DFT results

KLaS2 (R-3m), +3% uniaxial strain along [1-100], other dimensions held by DFT-PBEsol (remark: without LO-TO splitting) => highest zone-center phonon 231 cm⁻¹
magnesium boron nitride (Mg3BN3) (P6_3/mmc) by rVV10 (remark: without LO-TO splitting) => highest zone-center phonon 1790 cm⁻¹
GaAlNP (P3m1) by SevenNet-l3i5 (machine-learned potential) (remark: without LO-TO splitting) => highest zone-center phonon 661 cm⁻¹
Al3InP2Sb2 (Cm), +2% biaxial strain in the (001) plane by SevenNet-0 (machine-learned potential) (remark: without LO-TO splitting) => highest zone-center phonon 373 cm⁻¹
BiInS2 (C2/m) by r²SCAN+rVV10 (remark: without LO-TO splitting) => highest zone-center phonon 326 cm⁻¹
AuGa (Pnma) by DFT (r2SCAN) (remark: without LO-TO splitting) => highest zone-center phonon 200 cm⁻¹
Br6CsHgIn (P312) by DFT (r2SCAN) (remark: without LO-TO splitting) => highest zone-center phonon 181 cm⁻¹
BeLi2Si (F-43m) by PET-OMAD-S (machine-learned potential) (remark: without LO-TO splitting) => highest zone-center phonon 475 cm⁻¹
BaLaCoO4 (I4mm) by DFT (r2SCAN) (remark: without LO-TO splitting) => highest zone-center phonon 603 cm⁻¹
CuNi2Ta (Pmmm), on the lattice of TaPt2Cu by DFT (r2SCAN) (remark: without LO-TO splitting) => highest zone-center phonon 154 cm⁻¹
C4HfNb2Ta (Pmmm) by DFT-PBEsol (remark: without LO-TO splitting) => highest zone-center phonon 678 cm⁻¹
Na2SiSrTe4 (I-42m) by DFT-PBEsol (remark: without LO-TO splitting) => highest zone-center phonon 343 cm⁻¹
Ca3Cu2O5 (Immm) by PBEsol+U (remark: without LO-TO splitting) => highest zone-center phonon 637 cm⁻¹
Br3Cu2Rb (Cmcm) by r²SCAN+rVV10 (remark: without LO-TO splitting) => highest zone-center phonon 217 cm⁻¹
N4TaZr3 (R-3m) by DFT (r2SCAN) (remark: has imaginary modes; without LO-TO splitting) => highest zone-center phonon 525 cm⁻¹
Al2In2NP3 (Pmm2), +3% uniaxial strain along [010] by GFN1-xTB (tight binding) (remark: without LO-TO splitting) => highest zone-center phonon 430 cm⁻¹
C2Hf3N2Ta (P4/mmm) by PET-OMat-S (machine-learned potential) (remark: without LO-TO splitting) => highest zone-center phonon 603 cm⁻¹